[r2SCAN] Al2O3/Ir3Pb interface (remark: a learned potential made the glass): work function of the metal surface exposed by separating the interface = 4.133 eV, work per unit area to separate the interface without relaxation = 0.457 J/m²
[r2SCAN] HfO2/largely disordered IrTl interface, with 4.5 interfacial O atoms per nm² (remark: a learned potential made the glass): work function of the metal surface exposed by separating the interface = 4.280 eV
[r2SCAN] largely disordered Zn3Ta on amorphous ZrO2 with 4.5 O/nm² between them (remark: a learned potential made the glass): work function of the metal surface exposed by separating the interface = 4.958 eV
[r2SCAN] ZrO2/largely disordered CaCr interface, with 2 interfacial O atoms per nm² (remark: a learned potential made the glass): work function of the metal surface exposed by separating the interface = 2.993 eV, work per unit area to separate the interface without relaxation = 3.710 J/m²
[r2SCAN] HfO2/crystalline Mo3Pb interface, with 4.5 interfacial O atoms per nm² (remark: a learned potential made the glass): work function of the metal surface exposed by separating the interface = 4.588 eV, work per unit area to separate the interface without relaxation = 2.055 J/m²